At the r²SCAN level, interstitial In diffusion in β-Si3N4 (P6_3/m) (q = +1) shows a migration energy along [0 0 1] of 0.05 eV.
According to r²SCAN, orthorhombic Cs3PO4 (Pnma) has a high-frequency dielectric constant of 2.70, a wavenumber of the lowest optical phonon at the Γ point of 30 cm^-1 and a max. Gamma-point phonon frequency (incl. LO/TO splitting) of 1034 cm^-1.